First-principles data

MnS3Se3Ti2 (Cm, No. 8) | PBEsol (remark: another spin order may be lower) | net magnetic moment: 2.85 μB per formula unit
Li4Mo3S5 (P-1, No. 2) | r²SCAN | net magnetic moment: 0.00 μB/formula unit
Y3Os2Ge3 (Cmcm) | r²SCAN | net moment per formula unit: 0.00 μB
O40Pb24SnTi7 (P1, No. 1) | r2SCANh | total magnetization per formula unit: 0.00 μB